Computed values

formula & symmetry & case & functional & γel [mJ/(mol K²)] \\
\hline
CrP2 & C2/m & (100) surface, 10.6 Å film & PBEsol+DMFT & 4.260 \\